Simulation summary

* Ag2AsAuS4 in I-4: r²SCAN size of the S NMR quadrupolar coupling CQ 32.1 MHz, highest ν_NQR(S) 16.2 MHz
* BF6In3 in Cmcm: r2SCAN+rVV10 m*e (∥ layers) 0.56 mₑ, electron DOS mass mde 1.7 mₑ, effective density of states for electrons at T = 300 K 5.4e+19 per cm³, energy offset of the second conduction band from the first 0.13 eV, hole eff. mass 0.99 mₑ, intralayer hole effective mass 0.71 mₑ
* In2S2Se in P61: HSE06 average volume per atom 28.3 Å³ per atom
* potassium calcium lanthanum fluoride (KCa2LaF8) in P4/mmm, temperature: 300: Boltzmann equation in r2SCAN lattice thermal conductivity (κxx + κyy + κzz)/3 at 300 K in r2SCAN 3.07 W m⁻¹ K⁻¹, r2SCAN BTE phonon thermal conductivity κph in the direction of poorest heat conduction at 300 K 3.05 W m⁻¹ K⁻¹, ratio of κL in the most conductive direction to that in the least conductive at 300 K (Boltzmann transport, r²SCAN) 1.01, average phonon linewidth-to-frequency ratio at 300 K from the Boltzmann transport equation with r2SCAN 4.52 %, off-diagonal fraction κOD/κL at 300 K (BTE, r2SCAN) 14.92 %
* orthorhombic antimony(III) selenide, Sb_i center, under the most favorable growth conditions for the defect: r2SCAN+rVV10 with HSE06 band edges defect formation energy E^f for a mid-gap Fermi level 1.37 eV
* ordered AgAlTe0.5Se1.5 in C2, electrons: r2SCAN + spin-orbit coupling peak τ-scaled power factor σS²/τ at 300 K 1.6 ×10¹⁰ W/(m K² s), peak τ-scaled power factor σS²/τ at 600 K 4.4 ×10¹⁰ W/(m K² s), peak τ-scaled power factor σS²/τ at 900 K 7.8 ×10¹⁰ W/(m K² s)
* silver uranium chloride (Ag5UCl12) in P-1: r2SCAN+rVV10 μ_0M_s 0.078 T, spin polarisation P(EF) -74 %
* intermetallic Mg14ZrZn in P-6m2: r²SCAN lightness (L*) 90, a* 2, b* 0.00, C*ab 2
* praseodymium scandium rhodium oxide (Pr2ScRhO6) in P21/c: r²SCAN average electron effective mass 1.10 mₑ
* copper mercury gallium sulfide (CuHg2GaS4) in I-4, Li_Hg center, 2c site (0, 0.5, 0.25), most favorable growth conditions for this defect: r2SCAN with HSE06 band edges defect formation energy E^f for a mid-gap Fermi level 0.25 eV
* 1T-platinum(IV) sulfide in P-3m1, absolute temperature 600 K: r2SCAN+rVV10 κph ∥ a 59 W m⁻¹ K⁻¹, κL along b 59 W m⁻¹ K⁻¹, lattice part of the thermal conductivity along c 2.8 W m⁻¹ K⁻¹
* ordered In0.25Ga0.25Al0.5N in Pmn21: r2SCAN+rVV10 average volume per atom 11.7 Å³ per atom